Simulation summary

| compound | symmetry | functional | result |
|---|---|---|---|
| silver fluoride (Ag3F5) | C2/m | r²SCAN | elastic stiffness C44 7.5 GPa; elastic stiffness C55 16.1 GPa; elastic stiffness C66 9.7 GPa; elastic stiffness C15 -10.8 GPa; elastic stiffness C25 -4.7 GPa; elastic stiffness C35 -9.4 GPa |
| C10H11NO2 | P-1 | r²SCAN+rVV10 | elastic stiffness C45 5.9 GPa; elastic stiffness C46 2.5 GPa; elastic stiffness C56 0.5 GPa |
| indium chromium oxide (In2Cr3O8) | C2/m | r²SCAN+U | elastic stiffness C11 316 GPa; elastic stiffness C12 114 GPa; elastic stiffness C13 143 GPa; elastic stiffness C22 307 GPa; elastic stiffness C23 129 GPa; elastic stiffness C33 271 GPa |
| HfNi2B4 | Immm | r²SCAN | elastic stiffness C11 535 GPa; elastic stiffness C12 130 GPa; elastic stiffness C13 115 GPa; elastic stiffness C22 420 GPa; elastic stiffness C23 123 GPa; elastic stiffness C33 574 GPa |